Calculated properties

With DFT-r2SCAN, we obtain for Ta6Co7 (R-3m) a volume of the conventional unit cell (hexagonal axes) of 524.9 Å³ and a number of formula units Z of 3.
Calculations on SrAlF5 (P2_1/m) with DFT-r2SCAN yield a volume of the unit cell of 173.0 Å³, a number of atoms in the cell of 14 and a volume per atom of 12.36 Å³.